First-principles data

Rb2S (P42/mnm)
functional: OFR2
volume of the unit cell: 273.8 Å³
number of atoms in the cell: 6

Zr₈Pd (I4/mmm, no. 139)
functional: r2SCAN+SOC
volume of the unit cell (18 atoms): 392.4 Å³

ordered Zr₀.₂₅Ti₀.₇₅O₂ (P4̄m2, no. 115)
functional: PET-MAD-S 1.6 (machine-learned potential)
conventional cell volume: 145.1 Å³
number of atoms in the cell: 12
volume per atom: 12.10 Å³

Li5Mo3Ir7 (P3m1)
functional: GGA-PBE
unit-cell volume (15 atoms): 215.4 Å³

Ru₂As₃N (Pm, no. 6)
functional: GGA-PBEsol
conventional cell volume: 87.43 Å³
number of formula units Z: 1
volume per atom: 14.57 Å³

Mn3SnBi (R-3m)
functional: r²SCAN
conventional cell volume (hexagonal axes, 30 atoms): 614.4 Å³

Ga₃AlP₂Sb₂ (R3m, no. 160)
functional: GGA-PBEsol
volume of the conventional unit cell (hexagonal axes): 584.1 Å³
number of formula units Z: 3

Ag₃Sb (Pm3̄m, no. 221)
functional: GGA-PBE
volume of the unit cell (4 atoms): 79.12 Å³
volume per atom: 19.78 Å³

chalcopyrite zinc germanium arsenide
functional: PET-OMat-S (machine-learned potential)
volume of the conventional unit cell (16 atoms): 376.8 Å³
volume per atom: 23.55 Å³

BaSrNb2O6 (P4/mmm)
functional: MACE-MPA-0 (machine-learned potential)
unit-cell volume: 139.3 Å³
number of formula units Z: 1
volume per atom: 13.93 Å³

TiRu₂In (P4/mmm, no. 123)
functional: PET-MAD-S 1.6 (machine-learned potential)
cell volume V: 62.11 Å³
number of formula units Z: 1

FeNi₃B₂ (Fmm2, no. 42)
functional: GGA-PBEsol
remark: not the ground state
cell volume: 204.8 Å³
number of atoms in the cell: 24

NbMo (Pm3̄m, no. 221)
functional: MS2
volume of the conventional unit cell: 32.99 Å³
number of atoms in the cell: 2

K₂LiLuBi₂ (P4̄m2, no. 115)
functional: r2SCAN+rVV10
unit cell volume: 204.5 Å³
number of formula units Z: 1

Rh₂Pt₃ (I4/mmm, no. 139)
functional: GGA-PBEsol
unit cell volume (Z = 2): 144.1 Å³
volume per atom: 14.41 Å³

CsRbAu2Se2 (Amm2)
functional: r2SCAN+rVV10
conventional cell volume: 398.3 Å³
number of formula units Z: 2

Sr₂As₂O₂Se₃ (C2/c, no. 15)
functional: r²SCAN
volume of the unit cell (36 atoms): 853.6 Å³

Zr₃TaSn₂ (P3̄m1, no. 164)
functional: r²SCAN
cell volume V (Z = 1): 127.6 Å³
volume per atom: 21.27 Å³

Mg2CdZnTe4 (Pmm2)
functional: HSE
unit cell volume: 262.8 Å³
number of formula units Z: 1

NaEuCl₃ (R3c, no. 161)
functional: r2SCAN+rVV10
volume of the conventional unit cell (hexagonal axes, Z = 6): 825.3 Å³
volume per atom: 27.51 Å³

YZr₂Ga₆ (P6/mmm, no. 191)
functional: r²SCAN
volume of the unit cell (9 atoms): 167.2 Å³

Hf5AlC2 (P-6m2)
functional: r²SCAN
conventional cell volume: 137.0 Å³
number of formula units Z: 1

Nd₃CuO (Cmcm, no. 63)
functional: r²SCAN
unit cell volume (20 atoms): 455.6 Å³

ordered HfSnS₂.₅Se₁.₅ (Pm, no. 6)
functional: rev-vdW-DF2
cell volume: 287.9 Å³
number of atoms in the cell: 12
volume per atom: 23.99 Å³

BaInSn (P6̄m2, no. 187)
functional: r²SCAN
unit-cell volume (6 atoms): 212.0 Å³

Hf3Co4Al (R-3m)
functional: r²SCAN
unit cell volume (hexagonal axes, 24 atoms): 354.9 Å³

γ-titanium aluminide (P4/mmm, no. 123)
functional: optB86b-vdW
unit cell volume (2 atoms): 31.98 Å³

ScNi₄Be (Cmmm, no. 65)
functional: r²SCAN
unit-cell volume: 142.3 Å³
number of formula units Z: 2

CaY₂Se₄ (Imma, no. 74)
functional: PET-OMAD-S (machine-learned potential)
unit cell volume (28 atoms): 763.1 Å³

ScFe (Pm3̄m, no. 221)
functional: r²SCAN
unit cell volume: 34.04 Å³
number of atoms in the cell: 2

Ba₂AlMoO₆ (C2/m, no. 12)
functional: r2SCAN+U
cell volume V: 534.0 Å³
number of atoms in the cell: 40

Pt₂InSn₂ (P6₃/mmc, no. 194)
functional: r²SCAN
cell volume: 214.9 Å³
number of formula units Z: 2
volume per atom: 21.49 Å³